First-principles data

| formula | symmetry | functional | remark | result |
|---|---|---|---|---|
| C<sub>4</sub>H<sub>7</sub>N<sub>5</sub> | Cm, no. 8 | HSE06+D3 | - | unit cell volume (32 atoms) 291.8 Å³ |
| Sc<sub>3</sub>RhO<sub>6</sub> | R-3, no. 148 | r²SCAN | - | unit cell volume (hexagonal axes) 697.2 Å³; number of atoms in the cell 60; volume per atom 11.62 Å³ |
| NiPt | Pmma, no. 51 | r²SCAN | - | unit cell volume 105.3 Å³; number of atoms in the cell 8 |
| ordered Cd<sub>0.25</sub>Zn<sub>0.75</sub>Se<sub>0.5</sub>Te<sub>0.5</sub> | Pm, no. 6 | DFT-LDA | - | unit cell volume 204.6 Å³; number of atoms in the cell 8 |
| Cd<sub>2</sub>SnGeO<sub>6</sub> | R3, no. 146 | GGA-PBE | - | unit cell volume (hexagonal axes) 379.8 Å³; number of formula units Z 3; volume per atom 12.66 Å³ |
| ordered In<sub>0.25</sub>Ga<sub>0.5</sub>Al<sub>0.25</sub>P | P-42m, no. 111 | GGA-PBEsol | - | unit cell volume 171.4 Å³; number of atoms in the cell 8 |
| ordered Sc<sub>0.5</sub>In<sub>0.5</sub>N | P4/nmm, no. 129 | r2SCAN+D3(BJ) | - | unit cell volume 95.06 Å³; number of atoms in the cell 8 |
| Mo<sub>2</sub>RuAl | Immm, no. 71 | MS2 | - | unit cell volume (8 atoms) 116.0 Å³; volume per atom 14.50 Å³ |
| Sr<sub>2</sub>GaSbO<sub>6</sub> | R3, no. 146 | HSE | - | unit cell volume (hexagonal axes, Z = 3) 412.8 Å³; volume per atom 13.76 Å³ |
| ScAlN<sub>2</sub> | Pna2<sub>1</sub>, no. 33 | PET-OMAD-S (machine-learned potential) | doubtful: it relaxed to a cell whose proportions differ from the given one's by over 8% | unit cell volume 187.9 Å³; number of formula units Z 4 |
| K<sub>3</sub>PCl<sub>6</sub> | Fm-3m, no. 225 | GGA-PBEsol | - | unit cell volume 1175 Å³; number of atoms in the cell 40 |
| Pb<sub>3</sub>MoO<sub>6</sub> | Cmc2<sub>1</sub>, no. 36 | HSE | - | unit cell volume (Z = 4) 770.4 Å³; volume per atom 19.26 Å³ |